- RbLiTa2O6 in Pmm2: GGA-PBE unit cell volume (10 atoms) 132.1 Å³, volume per atom 13.21 Å³
- V5FeSi2 in P-4m2: r²SCAN unit cell volume (Z = 1) 98.48 Å³, volume per atom 12.31 Å³
- Pt2Mo-type VNi2 in Immm: HISS cell volume 65.01 Å³, number of formula units Z 2, volume per atom 10.83 Å³
- AlScInN3 in Imm2: GGA-PBEsol unit cell volume (12 atoms) 129.3 Å³
- CsIF4 in I4/mcm: HSE cell volume 597.6 Å³, number of atoms in the cell 24
- HfZrSnO6 in P-31c: r2SCAN+rVV10 conventional cell volume (Z = 2) 221.0 Å³
- Ti3Ir2PdGaAl2 in Amm2: LAK cell volume (18 atoms) 280.8 Å³
- Sb2PoSe2 in R3m: r2SCAN+rVV10 cell volume V (hexagonal axes) 440.7 Å³, number of formula units Z 3
- ScMg2BTe in P4/mmm: r2SCAN+rVV10 unit cell volume 98.10 Å³, number of formula units Z 1, volume per atom 19.62 Å³
- Pt6Se5STe6 in P31m: r2SCAN+D3(BJ) cell volume V (Z = 1) 400.4 Å³
- RhPd2As6 in Pbca: r²SCAN cell volume V 648.4 Å³, number of atoms in the cell 36
- PbTiGe4O12 in P-31m: r2SCAN+rVV10 unit cell volume 181.6 Å³, number of formula units Z 1